DFT results

Formula, Space group, Functional, Result
orthorhombic TlHIBr, "Ima2, No. 46", rVV10, unit cell volume (16 atoms) 492.5 Å³
PtPd2Cd, P4/mmm, DFT-PBEsol, unit cell volume (4 atoms) 62.36 Å³; volume per atom 15.59 Å³
monoclinic Ag₂ZnSi₂, "C2/m, No. 12", mBEEF, unit cell volume 176.6 Å³; number of formula units Z 2
orthorhombic LaNiGa₂, "Cmcm, No. 63", DFT-r2SCAN, unit cell volume 308.6 Å³; number of formula units Z 4
hexagonal CdTe, -, Stillinger-Weber (force field), unit cell volume 135.9 Å³; number of atoms in the cell 4; volume per atom 33.99 Å³
monoclinic ReO₂, -, DFT-r2SCAN, unit cell volume (Z = 4) 129.8 Å³; volume per atom 10.82 Å³
tetragonal Cs₂Au₂TiTe₄, "P4₂/mcm, No. 132", r2SCAN+rVV10, unit cell volume 612.4 Å³; number of atoms in the cell 18; volume per atom 34.02 Å³
orthorhombic ordered Sn₀.₆Si₀.₄, "Imm2, No. 44", HSE12s, unit cell volume 568.7 Å³; number of atoms in the cell 20
rhombohedral InBNAs, "R3m, No. 160", DFT-r2SCAN, unit cell volume (hexagonal axes) 179.3 Å³; number of formula units Z 3
Gd2UO6, Immm, DFT-r2SCAN, unit cell volume 231.8 Å³; number of atoms in the cell 18
spinel MnCr₂S₄, -, r2SCAN+rVV10, unit cell volume 1020 Å³; number of atoms in the cell 56
rhombohedral LiSbF₆, "R3̄, No. 148", DFT-PBE, unit cell volume (hexagonal axes) 352.8 Å³; number of atoms in the cell 24
SrEuIr4Ge4, Cmmm, DFT-PBEsol, unit cell volume (20 atoms) 364.2 Å³
monoclinic Cu₃Mg₂SbO₆, "C2/m, No. 12", DFT-r2SCAN, unit cell volume 284.4 Å³; number of formula units Z 2
face-centered cubic Pt, -, PET-OMAD-S (machine-learned potential), unit cell volume (4 atoms) 59.99 Å³
tetragonal SrMgVO₄, "I4mm, No. 107", MACE-MPA-0 (machine-learned potential), unit cell volume (Z = 2) 176.3 Å³